DFT results

Q: What does DFT-r2SCAN give for Ag4Cl3F [Pmmn]?
A: The effective mass of electrons is 0.39 mₑ.

Task: estimate the DFT-PBEsol result for AgPdK5O2 [P4/mmm] ([001] axis strained by +2%, remaining dimensions unchanged).
Answer: strain-induced change in total energy 1.948 meV/atom and σ_uniaxial (tensile > 0) 1.166 GPa

Q: What does r2SCAN+rVV10 give for Rb3VS3 [P21/c]?
A: The n(Rb 4p) per atom summed over filled states is 6.0, the normalized first moment of the occupied Rb 4p projected density of states about the VBM is -11.87 eV, the n(V 3d) per atom summed over filled states is 3.7, the normalized first moment of the occupied V 3d projected density of states about the VBM is -2.01 eV, the n(S 3p) per atom summed over filled states is 5.1 and the normalized first moment of the occupied S 3p projected density of states about the VBM is -2.80 eV.

Task: estimate the DFT-r2SCAN result for BaTcP2O8 [C2/m].
Answer: E above hull 0.0 meV/atom, cohesive energy per atom 5.67 eV/atom and density 4.22 g/cc

Task: estimate the DFT-r2SCAN result for Bi2OS2 [Ibam] (+4.5% [100]/[001] shear strain).
Answer: strain-induced change in total energy 1.142 meV/atom and shear stress component 0.786 GPa

Q: What does phonons at Γ and the response to a field (r2SCAN+rVV10) give for KNaGa2BiSb7 [Pmn21] (temperature: 600, bands: hse06, carriers: electrons, doping: 19)?
A: The AMSET input static dielectric constant ε_0 is 16.8 and the ħω_po is 14 meV.

Q: What does DFT-r2SCAN give for GaInTi6 [P-6m2]?
A: The mean imaginary part of the interband dielectric function from 800 to 2500 nm is 49.

Task: estimate the r2SCAN with spin–orbit coupling result for theta-tantalum mononitride (remark: The undoped crystal's own electrons and holes change the coefficient by 10 μV/K or more up to 10¹⁹ per cm³ at 300 K, up to 10²⁰ at 600 K and up to 10²⁰ at 900 K, and the second set's often at heavier doping and lower temperature too. Those values hang on the overlap, and on giving electrons and holes the same relaxation time. r2SCAN can close a real gap. HSE06 gives these bands no gap).
Answer: intrinsic Seebeck coefficient at 300 K 16 μV K⁻¹, intrinsic Seebeck coefficient at 600 K 38 μV K⁻¹ and intrinsic Seebeck coefficient at 900 K 51 μV K⁻¹

Q: What does r2SCAN+U give for trititanium pentoxide [C2/m] (evaluated at temperature T = 600 K)?
A: The κ_lat (a axis) is 3.6 W/m-K, the κ_ph ∥ b is 6.6 W/m-K and the κ_ph ∥ c is 3.4 W/m-K.

Q: What does DFT-r2SCAN give for K3Sc3SnS8 [R-3m] (at 600 K)?
A: The phonon frequency below which 50% of the heat is carried for a grain size of 100 nm is 59 cm^-1 and the phonon frequency below which 90% of the heat is carried for a grain size of 100 nm is 243 cm^-1.

Q: What does DFT-r2SCAN give for AlNb [Cmmm]?
A: The volume per atom is 16.7 A^3/atom.

Task: estimate the DFT-r2SCAN result for PbZn6Nd2Ge2 [Amm2].
Answer: density 7.91 g/cc, energy above the convex hull of competing phases 83 meV/atom and density of states at the Fermi energy 0.16 per eV per atom